Within PBE, LiCa2In (Fm-3m) is found to have a net moment of 0.00 μB per atom.

Within r²SCAN+rVV10, aragonite calcium carbonate (Pnma) is found to have a net moment of 0.00 μB per atom.